Simulation summary

intermetallic Ti3ZnAlIn [I4/mmm, No. 139]
functional: GGA-PBEsol
unit cell volume: 391.7 Å³
number of formula units Z: 4
volume per atom: 16.32 Å³